Simulation summary

r2SCAN gives Zn2Cu15La2 in R-3m, #166 a volume of the conventional unit cell (hexagonal axes, Z = 3) of 811.7 Å³.